I-42d CuInTe₂(110)/F-43m ZnTe(110) interface by HSE (remark: this method missed its lab check) -> conduction-band offset (CuInTe₂ minus ZnTe) -0.78 eV